DFT results

[DFT (r2SCAN)] Ca2Ir2PdSi (C2/m): conventional cell volume = 209.5 Å³, number of atoms in the cell = 12
[DFT (r2SCAN)] Rb2TiBrCl5 (I4mm, #107): conventional cell volume = 514.3 Å³, number of atoms in the cell = 18, volume per atom = 28.57 Å³
[DFT-LDA] hexagonal close-packed rhodium: conventional cell volume = 26.65 Å³, number of atoms in the cell = 2
[DFT (PBE)] intermetallic SrSn2Pb (P4/mmm, #123): conventional cell volume = 120.6 Å³, number of formula units Z = 1
[hybrid DFT (HSE06)] Na3Mn2AsO6 (C2/m, #12): conventional cell volume = 265.8 Å³, number of atoms in the cell = 24
[DFT (r2SCAN)] gallium antimonide (R-3m, #166): conventional cell volume (hexagonal axes, Z = 6) = 349.1 Å³
[DFT (r2SCAN)] intermetallic Pd2Au3 (Cmcm, #63): conventional cell volume (Z = 4) = 329.8 Å³
[BEEF-vdW] CoNi3S4 (P-43m): conventional cell volume = 137.5 Å³, number of formula units Z = 1
[PET-OMAD-S (machine-learned potential)] V3PtB4 (vanadium platinum boride) (Pmmm, #47): conventional cell volume = 73.87 Å³, number of formula units Z = 1
[PBE+U] intermetallic Gd2Ni3Ga2 (Pmma, #51): conventional cell volume (14 atoms) = 253.1 Å³
[DFT (PBEsol)] Ta4CrW3N8 (P3m1): conventional cell volume = 163.6 Å³, number of formula units Z = 1
[DFT (r2SCAN)] CuScO (P-1): conventional cell volume = 469.8 Å³, number of atoms in the cell = 36
[DFT (PBEsol)] Zr2CN (C2/c): conventional cell volume = 395.3 Å³, number of formula units Z = 8
[vdW-DF2] CsRbNa2S2 (P4mm): conventional cell volume = 183.5 Å³, number of formula units Z = 1
[DFT (PBEsol)] cubic perovskite lead metastannate (Pm-3m, #221): conventional cell volume = 67.25 Å³, number of formula units Z = 1
[r²SCAN+D3(BJ)] Ti2Sn3S5Se5 (Cm): conventional cell volume = 697.5 Å³, number of formula units Z = 2, volume per atom = 23.25 Å³